Simulation summary

* MgMo2O7 [P21], holes: r2SCAN + spin-orbit coupling (remark: The holes are so heavy that they may hop rather than move in bands, which the calculation assumes) Seebeck coefficient (1e+18 cm⁻³ doping, 900 K) 883 μV/K, Seebeck coefficient (1e+19 cm⁻³ doping, 900 K) 685 μV/K, Seebeck coefficient (1e+20 cm⁻³ doping, 900 K) 487 μV/K, Seebeck coefficient (1e+21 cm⁻³ doping, 900 K) 288 μV/K
* non-crystalline SnO (atomic ratio Sn:O = 33.3:66.7), P(O) center, average over sites: DFT-HSE06 (remark: this method failed its lab check; a learned potential made the glass; only 1 of 6 sites gave a value) (1+/0) donor level above the valence band 3.21 eV, (1+/0) donor level below the conduction band -0.80 eV, (0/1−) acceptor level above the valence band 3.07 eV, (0/1−) acceptor level below the conduction band -0.66 eV
* RhIr [R-3m]: DFT-r2SCAN Rh-4d N(E_F) per eV per Rh atom 1.09, Ir-5d N(E_F) per eV per Ir atom 0.95
* Eu(SH)Br [P63mc, hexagonal]: DFT-HSE06 calculated direct band gap 2.89 eV
* V2W3Al [C2/m, monoclinic]: DFT-r2SCAN average Bader volume of V 11.7 Å^3, average Bader volume of W 18.5 Å^3, average Bader volume of Al 10.4 Å^3
* ScMgZnSn [Pmmm, orthorhombic]: DFT-r2SCAN bulk modulus B 69 GPa
* TiFeSi [Pnma, orthorhombic]: DFT-r2SCAN nearest-neighbour Fe–Si distance 2.34 Å, nearest-neighbour Ti–Si distance 2.56 Å
* RuIr5B4 [C2/m, monoclinic]: DFT-r2SCAN volume-normalized absorption cross section of a small nanosphere in water (400–700 nm) 16 μm²/μm³, volume-normalized absorption cross section of a small nanosphere in water (700–1350 nm) 6.4 μm²/μm³
* cubic antiperovskite Ba3SnO: HSE06 + spin-orbit coupling undoped Seebeck coefficient at 300 K -2 μV/K, undoped Seebeck coefficient at 600 K 20 μV/K, undoped Seebeck coefficient at 900 K 28 μV/K
* MgNi2Ga2 [P4/mbm, tetragonal]: DFT-r2SCAN interband contribution to ε_2 at 0.5 eV 27, interband contribution to ε_2 at 0.75 eV 20, interband contribution to ε_2 at 1 eV 31, interband contribution to ε_2 at 1.25 eV 28, interband contribution to ε_2 at 1.5 eV 25, interband contribution to ε_2 at 2 eV 22
* non-crystalline zinc tungsten gallium oxide (W/(Zn+W+Ga) = 0.2, Ga/(Zn+W+Ga) = 0.15): r2SCAN+rVV10 (remark: a learned potential made the glass) mass density 5.81 g/cm^3
* Ba2Ag2TeSF2 [P4mm, tetragonal], free holes: HSE06 + spin-orbit coupling Seebeck coefficient (1e+18 cm⁻³ doping, 300 K) 502 μV/K, Seebeck coefficient (1e+19 cm⁻³ doping, 300 K) 305 μV/K, Seebeck coefficient (1e+20 cm⁻³ doping, 300 K) 118 μV/K, Seebeck coefficient (1e+21 cm⁻³ doping, 300 K) 44 μV/K
* Zr2Mo3Cr [R-3m]: r2SCAN + spin-orbit coupling MAE density 0.25 MJ/m³, magnetic anisotropy energy (MAE) 0.17 meV per magnetic atom
* NiPdCu [I4mm]: DFT-r2SCAN atomic volume 12 Å3/atom
* C10H13ClN6O3 [P-1, triclinic]: DFT-HSE06 calculated direct band gap 4.24 eV, calculated E_g^SOC 4.18 eV
* Ti6BSe2 [P-62m]: DFT-r2SCAN electronic DOS at the Fermi energy 0.77 per eV per atom
* Hg2ZnSSe2 [Imm2]: MACE-MPA-0 (machine-learned potential) bulk modulus B 45 GPa
* Nb2Ta4Mo3 [P-3m1, trigonal]: AM05 electronic DOS in a window of about ±0.2 eV centered on the Fermi energy 0.900 states/eV per atom
* SrLaAuSe2S [Cmcm, orthorhombic]: r2SCAN+rVV10 enthalpy of formation -1.8 eV atom⁻¹
* ordered Zn0.25Cd0.25Hg0.5S0.75Se0.25 [Pm, monoclinic]: DFT-PBEsol ρ 6.429 g/cm^3, average distance from each atom to its closest neighbor 2.448 Å, lattice constant a 5.824 Å, lattice constant b 4.072 Å, cell length c 8.213 Å, β angle of the conventional unit cell 90.05 degrees
* Ga5Al3TeSe7 [P3m1], -2.25% biaxial strain in the (0001) plane: rVV10 atomic volume 26 Å3/atom
* MnGa2 [P-1, triclinic], (121) face: DFT-r2SCAN vacuum work function 4.2 eV
* AlGeO3 [P-31m, trigonal]: DFT-r2SCAN m_e* in the ab plane 0.51 m_0, electron mass parallel to the c-axis 0.36 m_0
* ZnMnO3 [R3c, rhombohedral]: DFT-HSE06 calculated direct band gap 2.24 eV